DFT results

When IrV2Ti [F-43m] is calculated with MS1, the unit cell volume is 222.0 Å³, the number of formula units Z is 4 and the volume per atom is 13.88 Å³.
When Ga2Ni2La [I4/mmm] is calculated with r2SCAN, the unit cell volume (10 atoms) is 176.4 Å³ and the volume per atom is 17.64 Å³.
When Zn3AuIr2 [P4/mmm] is calculated with PBEsol, the conventional cell volume is 83.80 Å³, the number of atoms in the cell is 6 and the volume per atom is 13.97 Å³.
When MgBa4Si2N6 [Fddd] is calculated with r2SCAN, the unit-cell volume (Z = 8) is 1830 Å³.
We ran vdW-DF-C09 on Mg4KSb3 [R-3m] and found that its unit cell volume (hexagonal axes) is 720.6 Å³ and its number of atoms in the cell is 24.
We ran HSE06 on HgBe3Te3S [R3m] and found that its cell volume (hexagonal axes, 24 atoms) is 553.3 Å³.
When Fe3Ru3TiHf2Ge3 [Imm2] is calculated with PBEsol, the volume of the unit cell is 325.0 Å³, the number of formula units Z is 2 and the volume per atom is 13.54 Å³.
We ran PBEsol on Al5Co2Ta [I4/mmm] and found that its cell volume (Z = 2) is 215.3 Å³.
We ran PBEsol on RuSc4Mg3 [P4/mmm] and found that its unit-cell volume (8 atoms) is 169.8 Å³ and its volume per atom is 21.22 Å³.
When Pt2PdCa2 [C2/c] is calculated with r2SCAN, the conventional cell volume is 415.6 Å³, the number of formula units Z is 4 and the volume per atom is 20.78 Å³.
We ran r2SCAN on CuLaO2 [P3m1] and found that its volume of the unit cell is 61.64 Å³, its number of formula units Z is 1 and its volume per atom is 15.41 Å³.
We ran PET-OMAD-S (machine-learned potential) on B4P3Bi [I-42m] and found that its volume of the unit cell (Z = 2) is 210.8 Å³.